- PbSnSSe in Amm2: r2SCAN meta-GGA volume of the unit cell (Z = 2) 216.6 Å³
- monoclinic Na2MnSnS4 in C2: r2SCAN+rVV10 volume of the unit cell (Z = 2) 365.1 Å³